DFT results

Formula & Space group & Case & Method & Remark & Result \\
\hline
Zr$_{3}$HfO$_{8}$ & P1 & substitutional Nb impurity at the Hf site ($\mathrm{Nb_{Hf}}$) & HSE & - & (+/0) defect level above the top of the valence band 3.69 eV; (+/0) defect level below the bottom of the conduction band 1.87 eV; (0/−) defect level above the top of the valence band 4.24 eV; (0/−) defect level below the bottom of the conduction band 1.32 eV \\
ilmenite-type LiNbO3 & R-3 & interstitial H & HSE & further charges may be stable & (+/−) defect level above the top of the valence band 4.21 eV; (+/−) defect level below the bottom of the conduction band 1.28 eV \\
LiBO2 & I-42d & Gd on Li's site & r²SCAN with HSE06 band edges & 4f levels left out & (2+/0) defect level above the top of the valence band 6.36 eV; (2+/0) defect level below the bottom of the conduction band 2.85 eV; (0/−) defect level above the top of the valence band 7.70 eV; (0/−) defect level below the bottom of the conduction band 1.52 eV; (−/2−) defect level above the top of the valence band 8.24 eV; (−/2−) defect level below the bottom of the conduction band 0.97 eV \\
ZnZrNb2O8 & P2 & N on O's site, site 2e at 0.28 0.8 0.81 & DD-RSH-CAM & further charges may be stable & (3+/+) defect level above the top of the valence band 2.52 eV; (3+/+) defect level below the bottom of the conduction band 3.30 eV; (+/0) defect level above the top of the valence band 2.65 eV; (+/0) defect level below the bottom of the conduction band 3.17 eV; (0/−) defect level above the top of the valence band 2.77 eV; (0/−) defect level below the bottom of the conduction band 3.05 eV \\
Sr$_{3}$BO$_{3}$P & P6$_{3}$/mmc & missing O atom ($\mathrm{V_{O}}$) & DD-RSH-CAM & - & (2+/+) defect level above the top of the valence band 1.06 eV; (2+/+) defect level below the bottom of the conduction band 2.51 eV; (+/0) defect level above the top of the valence band 1.57 eV; (+/0) defect level below the bottom of the conduction band 2.00 eV \\
pseudowollastonite-type barium germanate & - & interstitial Ge ($\mathrm{Ge_{i}}$) & HSE & further charges may be stable & (0/2−) defect level above the top of the valence band 4.67 eV; (0/2−) defect level below the bottom of the conduction band 0.74 eV; (2−/3−) defect level above the top of the valence band 4.75 eV; (2−/3−) defect level below the bottom of the conduction band 0.67 eV \\
MoWS$_{4}$ & Cmm2 & H interstitial defect ($\mathrm{H_{i}}$) & r²SCAN+rVV10 with HSE06 band edges & - & (+/0) defect level above the top of the valence band 0.91 eV; (+/0) defect level below the bottom of the conduction band 0.62 eV; (0/−) defect level above the top of the valence band 1.17 eV; (0/−) defect level below the bottom of the conduction band 0.37 eV \\
Li2GeF6 & P42/mnm & F vacancy, site 4f at 0.28 0.28 0 & r²SCAN with HSE06 band edges & - & (+/0) defect level above the top of the valence band 5.59 eV; (+/0) defect level below the bottom of the conduction band 3.22 eV; (0/−) defect level above the top of the valence band 6.04 eV; (0/−) defect level below the bottom of the conduction band 2.77 eV \\
orthorhombic zinc germanium nitride & Pna2$_{1}$ & interstitial N ($\mathrm{N_{i}}$) & HSE & - & (2+/+) defect level above the top of the valence band 0.87 eV; (2+/+) defect level below the bottom of the conduction band 2.39 eV; (+/0) defect level above the top of the valence band 1.57 eV; (+/0) defect level below the bottom of the conduction band 1.68 eV; (0/−) defect level above the top of the valence band 2.68 eV; (0/−) defect level below the bottom of the conduction band 0.57 eV \\
tetragonal Al2BiSb & I-42d, tetragonal & Bi vacancy (V_Bi) & HSE & - & (2−/3−) defect level above the top of the valence band 0.79 eV; (2−/3−) defect level below the bottom of the conduction band 0.47 eV \\
cristobalite-type germania & P4$_{1}$2$_{1}$2 & substitutional F impurity at the O site ($\mathrm{F_{O}}$) & DD-RSH-CAM & - & (+/−) defect level above the top of the valence band 5.90 eV; (+/−) defect level below the bottom of the conduction band 2.29 eV \\
V$_{2}$Nb$_{2}$SrO$_{11}$ & Cm & missing O atom ($\mathrm{Va_{O}}$), Wyckoff position 4b at (0.47, 0.26, 0.74) & DD-RSH-CAM & further charges may be stable; By its imaginary polar vibration the perfect crystal would distort at 0 K, and these numbers are for the undistorted form & (2+/+) defect level above the top of the valence band 3.01 eV \\